## platinum(II) sulfate (PtSO₄) (#84)
r2SCAN results
energy above the convex hull: 0.0 meV atom⁻¹
cohesive energy Ec: 4.32 eV per atom
density: 5.87 g/cc
DFT+SOC formation energy: -0.981 eV per atom

## Bi2InRhO6 (P21/c)
r2SCAN results
energy above the convex hull: 45 meV atom⁻¹
cohesive energy Ec: 4.23 eV per atom
density: 9.24 g/cc
DFT+SOC formation energy: -1.197 eV per atom

## CsRbTiF6 (P312)
r2SCAN results
energy above the convex hull: 62 meV atom⁻¹
cohesive energy Ec: 4.75 eV per atom
density: 3.12 g/cc

## vacancy-ordered double perovskite caesium titanium bromide
r2SCAN+rVV10 results
energy above the convex hull: 0.0 meV atom⁻¹
cohesive energy Ec: 3.47 eV per atom
density: 4.40 g/cc

## RbAuH (rubidium gold hydride) (#65)
r2SCAN+rVV10 results
energy above the convex hull: 42 meV atom⁻¹
cohesive energy Ec: 2.57 eV per atom
density: 6.66 g/cc
DFT+SOC formation energy: -0.242 eV per atom

## Ba2Ac2Fe4O11 (Cmmm)
r2SCAN+U results
energy above the convex hull: 0.0 meV atom⁻¹
density: 7.33 g/cc
DFT+SOC formation energy: -2.629 eV per atom

## Y2CuPdO6 (P21/c)
r2SCAN results
energy above the convex hull: 45 meV atom⁻¹
cohesive energy Ec: 5.60 eV per atom
density: 6.51 g/cc

## C10H8F3NO (P-1)
r2SCAN+rVV10 results
energy above the convex hull: 288 meV atom⁻¹
cohesive energy Ec: 5.03 eV per atom
density: 1.67 g/cc

## Cs₂PbUS₄ (cesium lead uranium sulfide) (#10)
r2SCAN+rVV10 results
energy above the convex hull: 0.0 meV atom⁻¹
cohesive energy Ec: 4.34 eV per atom
density: 5.67 g/cc
DFT+SOC formation energy: -1.436 eV per atom

## Ba₄FeTa₁₀O₃₀ (barium iron tantalum oxide) (#44)
r2SCAN+U results
energy above the convex hull: 12 meV atom⁻¹
density: 7.93 g/cc
DFT+SOC formation energy: -3.263 eV per atom

## Ra₂SrCl₆ (radium strontium chloride) (#71)
r2SCAN+rVV10 results
energy above the convex hull: 28 meV atom⁻¹
cohesive energy Ec: 4.39 eV per atom
density: 4.27 g/cc
DFT+SOC formation energy: -2.929 eV per atom

## Sr₂NpSe₄ (strontium neptunium selenide) (#55)
r2SCAN+rVV10 results
energy above the convex hull: 20 meV atom⁻¹
cohesive energy Ec: 4.85 eV per atom
density: 5.79 g/cc
DFT+SOC formation energy: -2.043 eV per atom

## LuMnInSe₃ (lutetium manganese indium selenide) (#63)
r2SCAN+rVV10 results
energy above the convex hull: 64 meV atom⁻¹
cohesive energy Ec: 4.36 eV per atom
density: 6.30 g/cc

## Ba₂LaCu₂NbO₈ (#140)
r2SCAN results
energy above the convex hull: 0.0 meV atom⁻¹
cohesive energy Ec: 5.81 eV per atom
density: 6.67 g/cc

## magnesium hydroxide fluoride (Mg(OH)F) (#19)
r2SCAN results
energy above the convex hull: 0.0 meV atom⁻¹
cohesive energy Ec: 4.56 eV per atom
density: 2.88 g/cc
lab value: Mg(OH)F (phase not stated): density 2.743 g/cm³ (X-ray density, X-ray cell volume)

## GdPtF₇ (gadolinium platinum fluoride) (#14)
r2SCAN results
energy above the convex hull: 0.0 meV atom⁻¹
cohesive energy Ec: 4.58 eV per atom
density: 6.21 g/cc
DFT+SOC formation energy: -2.834 eV per atom

## Cs3K2CuSb2 (R-3m)
r2SCAN+rVV10 results
energy above the convex hull: 0.0 meV atom⁻¹
cohesive energy Ec: 2.27 eV per atom
density: 4.18 g/cc
DFT+SOC formation energy: -0.529 eV per atom

## Al5Sb3Se3 (Pmm2)
r2SCAN+rVV10 results
energy above the convex hull: 48 meV atom⁻¹
cohesive energy Ec: 3.74 eV per atom
density: 3.98 g/cc
DFT+SOC formation energy: -0.533 eV per atom

## La₂Bi₄O₉ (lanthanum bismuth oxide) (#5)
r2SCAN results
energy above the convex hull: 58 meV atom⁻¹
cohesive energy Ec: 4.92 eV per atom
density: 8.25 g/cc
DFT+SOC formation energy: -1.974 eV per atom

## C₃₀H₃₈N₆O₂ (#2)
r2SCAN+rVV10 results
energy above the convex hull: 191 meV atom⁻¹
cohesive energy Ec: 4.74 eV per atom
density: 1.27 g/cc

## rhenium(VII) fluoride (ReF₇) (#2)
r2SCAN+rVV10 results
energy above the convex hull: 0.0 meV atom⁻¹
cohesive energy Ec: 4.04 eV per atom
density: 5.26 g/cc
DFT+SOC formation energy: -2.258 eV per atom
lab value: ReF7 (cubic, Im-3m): density 4.32 g/cm³ (298 K)

## BaHo₂Te₄ (barium holmium telluride) (#62)
r2SCAN+rVV10 results
remark: 4f levels left out
energy above the convex hull: 0.0 meV atom⁻¹
density: 6.66 g/cc
DFT+SOC formation energy: -1.816 eV per atom

## Rb₂NbBr₅Cl (#107)
r2SCAN+rVV10 results
energy above the convex hull: 0.0 meV atom⁻¹
cohesive energy Ec: 3.52 eV per atom
density: 4.09 g/cc

## Fe₃VSe₄ (iron vanadium selenide) (#81)
r2SCAN results
energy above the convex hull: 70 meV atom⁻¹
cohesive energy Ec: 4.11 eV per atom
density: 5.08 g/cc